First-principles data

Ti5O8 [Cmcm], double counting: following, bands: r2scan, kelvin: 600 by r2SCAN+DMFT at 600 K → DMFT fractional weight of one magnetic ion species in the states at the poorer gap edge 0.00 %